Formula & Space group & Theory & Volume [A^3/atom] \\
\hline
O & No. 58 & r2SCAN+D3(BJ) & 12.0 \\
3R delafossite YCuO$_2$ & - & HSE06 & 15.3 \\